DFT results

Task: estimate the MACE-MPA-0+D3(BJ) (machine-learned potential) result for δ-gallium(II) selenide.
Answer: cell volume 395.4 Å³, number of formula units Z 8 and volume per atom 24.71 Å³

Task: estimate the PET-OMat-S (machine-learned potential) result for ordered Cd2P3I0.5Cl0.5 in C2, #5.
Answer: cell volume 578.8 Å³, number of atoms in the cell 24 and volume per atom 24.12 Å³

Q: What does DFT (r2SCAN) give for Os2HfGa in Fm-3m, #225?
A: The cell volume (Z = 4) is 247.7 Å³.

Task: estimate the DFT (r2SCAN) result for Ni2In-type dimagnesium silicide.
Answer: cell volume (Z = 2) 111.3 Å³

Q: What does DFT (r2SCAN) give for NiTi7N8 in Fm-3m?
A: The cell volume is 604.8 Å³ and the number of formula units Z is 4.

Task: estimate the DFT (r2SCAN) result for ordered Sr0.5Ca0.5Si2 in P-3m1, #164.
Answer: cell volume 134.6 Å³ and number of atoms in the cell 6

Task: estimate the DFT (r2SCAN) result for ZrRh4In3 in I4/mmm.
Answer: cell volume (Z = 2) 266.9 Å³

Task: estimate the r²SCAN+rVV10 result for Nb3P4 in Cm, #8.
Answer: cell volume (Z = 4) 445.2 Å³